| Formula | Symmetry | System | Method | Remark | Result |
|---|---|---|---|---|---|
| LiPa5Se8 | No. 82 | - | HSE06 | - | calculated band-gap energy 0.00 eV |
| IrRhW | No. 11 | - | r²SCAN | - | maximum ρλ over the transport axes 18.5 ×10⁻¹⁶ Ω m² |
| TiO2 (110) [P4_2/mnm] grown on cubic GaSb (110) | - | - | r2SCAN+rVV10 | - | work of interfacial separation 0.29 J/m²; minimum interfacial distance 1.89 Å; interfacial dipole energy 1.06 eV |
| CdMnSe2 | No. 166 | - | PBEsol | - | ρ_calc 6.543 g/cm^3; average nearest-neighbor distance ⟨dNN⟩ 2.640 Å; length of lattice vector a 3.307 Å; c 26.14 Å; avg. NN distance at the Cd site (12 neighbors) 3.379 Å |
| CN3S4Sc8 | No. 166 | - | r²SCAN | - | interband imaginary permittivity ε″ at 3 eV 4.8; interband imaginary permittivity ε″ at 5 eV 7.9 |
| ε-In2S3 | - | In interstitial migration, ion charge: 3, path: the easiest | r2SCAN on a learned potential's paths | - | migration barrier Em 1.26 eV |
| CuFe2Rh3S8 | No. 160 | at a temperature of 600 K | r²SCAN | - | cutoff frequency for 50% of the phonon heat transport 49 cm-1; cutoff frequency for 90% of the phonon heat transport 97 cm-1 |
| Fddd Sc2Te3(001) on F-43m NdPdBi(110) | - | - | r2SCAN+rVV10 with HSE06 band edges | 4f levels left out | VBM of Sc2Te3 relative to NdPdBi -0.395 eV; CBM of Sc2Te3 relative to NdPdBi -0.279 eV |
| CuRh2Ta | No. 123 | - | r²SCAN | metallic, and in good metals electrons carry most of the heat | electronic thermal conductivity κe at 300 K estimated using the Wiedemann-Franz law 80 W/m·K; Pugh ratio (K/G) 2.24; longitudinal wave velocity 5.48 km s⁻¹; transverse speed of sound 2.90 km s⁻¹; average acoustic velocity 3.24 km s⁻¹; characteristic Debye temperature Θ 400 K; κph,min 1.1 W/m·K |
| O2TeY2 | No. 139 | pressurized to 5 GPa | PBEsol | doubtful | lattice thermal conductivity κL along c at 300 K 5.294 W/m·K |
| NS2Ti6 | No. 12 | - | r²SCAN | - | electric field gradient (EFG) Vzz at nitrogen nuclei 1.05 ×10²¹ V/m²; quadrupole asymmetry parameter for nitrogen 0.94; size of the N NMR quadrupolar coupling CQ 0.519 MHz; highest ν_NQR(N) 0.511 MHz; electric field gradient (EFG) Vzz at sulfur nuclei -2.62 ×10²¹ V/m²; quadrupole asymmetry parameter for sulfur 0.12 |
| MnNi2Pd | No. 123 | - | PET-OMat-S (machine-learned potential) | - | softest optical mode frequency at q = 0 (negative if unstable) 157.7 cm-1 |